Simulation summary

According to r2SCAN+U, MoFr₂F₆ (I4/mmm, no. 139) has a Mo 4d PDOS per atom integrated over occupied states of 3.5, an occupied Mo 4d band center relative to the valence band maximum of -3.82 eV, a F 2p PDOS per atom integrated over occupied states of 5.6 and an occupied F 2p band center relative to the valence band maximum of -4.00 eV.